Calculated properties

| Compound | Symmetry | Theory | Remark | Undoped thermopower S at 600 K with relaxation time inversely proportional to the DOS [μV K⁻¹] | Undoped thermopower S at 900 K with relaxation time inversely proportional to the DOS [μV K⁻¹] |
|---|---|---|---|---|---|
| tetragonal CuInSiTe₄ | No. 82 | r2SCAN+SOC | The undoped crystal's own electrons and holes change the coefficient by 10 μV/K or more up to 10¹⁸ per cm³ at 900 K, and the second set's often at heavier doping and lower temperature too. Those values hang on the gap, and on giving electrons and holes the same relaxation time. r2SCAN usually makes a gap too narrow. HSE06 gives these bands a gap of 1.51 eV | 538 | 231 |
| Cu3PS4 | I-42m | r2SCAN+SOC | The undoped crystal's own electrons and holes change the coefficient by 10 μV/K or more up to 10¹⁸ per cm³ at 900 K, and the second set's often at heavier doping and lower temperature too. Those values hang on the gap, and on giving electrons and holes the same relaxation time. r2SCAN usually makes a gap too narrow. HSE06 gives these bands a gap of 2.11 eV | -764 | -546 |